Simulation summary

* Cd<sub>8</sub>Ag<sub>5</sub>Pd<sub>3</sub> (Pmm2): DFT (r2SCAN) volume of the conventional unit cell 287.8 Å³, number of atoms in the cell 16, volume per atom 17.99 Å³
* oxygen (P4<sub>2</sub>/mnm): DFT (LDA) volume of the conventional unit cell 61.51 Å³, number of atoms in the cell 4
* Y2MnS4 (Cmc21): DFT (r2SCAN) volume of the conventional unit cell (28 atoms) 603.7 Å³
* Pr2AlO3N (Immm): DFT (r2SCAN) volume of the conventional unit cell 178.9 Å³, number of formula units Z 2